DFT results

Formula  Symmetry  System  Method  Remark  Result
Ga<sub>3</sub>Mn  P4<sub>2</sub>/mnm  neutral missing Mn atom (v<sub>Mn</sub>), at the Mn-rich extreme  r2SCAN meta-GGA  -  formation energy 1.59 eV
CoMoHf<sub>2</sub>  P4/mmm  -  r2SCAN meta-GGA  -  interband ε2 (0.5 eV) 108; interband ε2 (0.75 eV) 55; interband ε2 (1 eV) 30; interband ε2 (1.25 eV) 20; interband ε2 (1.5 eV) 21; interband ε2 (2 eV) 17
fergusonite NbLuO<sub>4</sub>(010) surface  -  5.4 Å thick film  HSE06 hybrid DFT  -  surface energy 1.22 J/m²
Ti2Nb3Se6  P63/mcm  -  vdW-DF3-opt2  -  density 6.91 g/cm³; energy above competing phases 62 meV/atom; states at Fermi level 0.45 per eV per atom
TaBiCa<sub>2</sub>O<sub>6</sub>  Cmc2<sub>1</sub>  -  r2SCAN meta-GGA  -  vibrational free energy (50 K) 58 meV/atom; vibrational free energy (100 K) 55 meV/atom; vibrational free energy (200 K) 43 meV/atom; vibrational free energy (298 K) 22 meV/atom; vibrational free energy (600 K) -80 meV/atom; vibrational free energy (1000 K) -272 meV/atom
Bi<sub>3</sub>Ag<sub>3</sub>GeS<sub>8</sub>  R-3m  -  r2SCAN meta-GGA  -  bulk over shear modulus 2.95; longitudinal sound speed 3.80 km/s; transverse sound speed 1.83 km/s; mean sound speed 2.06 km/s; Debye temperature 216 K; minimum lattice thermal conductivity 0.51 W/(m K)
Cr<sub>2</sub>Nb<sub>2</sub>C<sub>3</sub>(001) surface  C2/m  -  r2SCAN meta-GGA  -  work function 4.25 eV
CdHgMg<sub>2</sub>Se<sub>4</sub>  I-42m  holes in the valence band  r²SCAN + spin-orbit coupling  -  highest power factor over relaxation time (300 K) 8.7 ×10¹⁰ W/(m K² s); highest power factor over relaxation time (600 K) 30 ×10¹⁰ W/(m K² s); highest power factor over relaxation time (900 K) 49 ×10¹⁰ W/(m K² s)
LaY3O6  C2  holes  HSE06 + spin-orbit coupling  The holes are so heavy that they may hop rather than move in bands, which the calculation assumes  Seebeck coefficient at 300 K (doping 1e+18 per cm³) 695 μV/K; Seebeck coefficient at 300 K (doping 1e+19 per cm³) 496 μV/K; Seebeck coefficient at 300 K (doping 1e+20 per cm³) 299 μV/K; Seebeck coefficient at 300 K (doping 1e+21 per cm³) 109 μV/K
TiBa<sub>2</sub>S<sub>4</sub>  Pnma  substitutional Nb impurity at the Ti site (Nb<sub>Ti</sub>), in the growth regime where the defect forms most readily  r²SCAN+rVV10 with HSE06 band edges  further charges may be stable  formation energy with Fermi level at valence band top (charge +1) -1.25 eV; formation energy with Fermi level at valence band top (charge 0) 0.98 eV; formation energy with Fermi level at valence band top (charge -1) 3.97 eV
GaMgN  P4/nmm  -  r²SCAN + spin-orbit coupling  The undoped crystal's own electrons and holes change the coefficient by 10 μV/K or more up to 10²¹ per cm³ at 300 K, up to 10²¹ at 600 K and up to 10²¹ at 900 K, and the second set's often at heavier doping and lower temperature too. Those values, of which some even have their sign reversed, hang on the overlap, and on giving electrons and holes the same relaxation time. r2SCAN can close a real gap  undoped Seebeck coefficient (a, 300 K) -1 μV/K; undoped Seebeck coefficient (a, 600 K) -4 μV/K; undoped Seebeck coefficient (a, 900 K) -6 μV/K; undoped Seebeck coefficient (c, 300 K) 3 μV/K; undoped Seebeck coefficient (c, 600 K) 5 μV/K; undoped Seebeck coefficient (c, 900 K) 7 μV/K
Ba2Au3Ga4Ge  P-4m2  -  r2SCAN meta-GGA  -  field gradient Vzz (Ba) -3.33 ×10²¹ V/m²; field gradient's asymmetry (Ba) 0.95; quadrupole coupling size (Ba) 19.0 MHz; highest NQR line (Ba) 10.8 MHz; field gradient Vzz (Ge) -12.6 ×10²¹ V/m²; field gradient's asymmetry (Ge) 0.00
Y5ZnIn4  P4/mmm  -  r2SCAN meta-GGA  -  field gradient Vzz (Zn) 3.23 ×10²¹ V/m²; field gradient's asymmetry (Zn) 0.00; quadrupole coupling size (Zn) 9.54 MHz; highest NQR line (Zn) 2.86 MHz
NbP(001) (I4<sub>1</sub>md) on top of PbSe(100) (Fm-3m)  -  -  r²SCAN+rVV10  -  shortest distance across 2.54 Å
P3221 SiO2(10-10) on Pnma BaI2(101)  -  -  r²SCAN+rVV10  -  work of separation 0.92 J/m²; shortest distance across 2.38 Å; interface dipole 1.33 eV
BiBa<sub>4</sub>SbO<sub>8</sub>  Cmmm  -  r2SCAN meta-GGA  has imaginary modes; without LO-TO splitting  highest zone-center phonon frequency 694 cm⁻¹